cubic Mg2PtGa [F-43m] / r²SCAN / unit cell volume (16 atoms) 256.6 Å³ / volume per atom 16.04 Å³
face-centered cubic Pd / HSE / unit cell volume 59.80 Å³ / number of atoms in the cell 4
rocksalt GeSe [Fm-3m] / GGA-PBE / unit cell volume 186.5 Å³ / number of atoms in the cell 8
half-Heusler MnPtSn [F-43m] / r²SCANh / unit cell volume (Z = 4) 241.7 Å³
B2 NiGa / GGA-PBE / unit cell volume (2 atoms) 24.84 Å³
orthorhombic NbZrO4 [Pmn2_1] / SevenNet-l3i5 (machine-learned potential) / unit cell volume (Z = 2) 153.9 Å³
Zr2N [P42/mnm] / r²SCAN / unit cell volume (Z = 2) 96.84 Å³ / volume per atom 16.14 Å³
trigonal Sn3S2Se4 [P3m1] / r²SCAN+D3(BJ) / unit cell volume 226.6 Å³ / number of formula units Z 1
tetragonal HfZr3O8 [P-4m2] / PET-OMat-S+D3(BJ) (machine-learned potential) / unit cell volume 134.8 Å³ / number of formula units Z 1 / volume per atom 11.24 Å³
cubic BaCu3Sn4O12 [Im-3] / r²SCAN+U / unit cell volume (Z = 2) 464.8 Å³
orthorhombic ZrNb3Si4 [Pmm2] / GGA-PBEsol / unit cell volume 127.3 Å³ / number of formula units Z 1
orthorhombic RbPtAuSe2 [Cmcm] / r²SCAN+rVV10 / unit cell volume 530.2 Å³ / number of atoms in the cell 20
rhombohedral Fe3NiSi4 [R3] / GGA-PBEsol / unit cell volume (hexagonal axes, 24 atoms) 259.1 Å³
tetragonal GeBiInTe4 [I-4m2] / MACE-MPA-0 (machine-learned potential) / unit cell volume 452.2 Å³ / number of formula units Z 2
hexagonal Na3AgTe [P6_3/m] / GGA-PBEsol / unit cell volume 287.9 Å³ / number of formula units Z 2
Zr3PdPt2Sn3 [P3m1] / r²SCAN+rVV10 / unit cell volume (9 atoms) 192.2 Å³ / volume per atom 21.35 Å³